Computed values

With r2SCAN, we obtain for SnIn2Ir (space group Cmcm, No. 63) an Ir 5d projected DOS at the Fermi level (states/eV per Ir atom) of 0.31, an In 5s projected DOS at the Fermi level (states/eV per In atom) of 0.046, an In 5p projected DOS at the Fermi level (states/eV per In atom) of 0.26, a Sn 5s projected DOS at the Fermi level (states/eV per Sn atom) of 0.084 and a Sn 5p projected DOS at the Fermi level (states/eV per Sn atom) of 0.23.

Calculations on SrPd3Al2 (space group Cmcm) with r2SCAN yield a Sr 4d projected DOS at the Fermi level (states/eV per Sr atom) of 0.32, a Pd 4d projected DOS at the Fermi level (states/eV per Pd atom) of 0.18 and an Al 3p projected DOS at the Fermi level (states/eV per Al atom) of 0.49.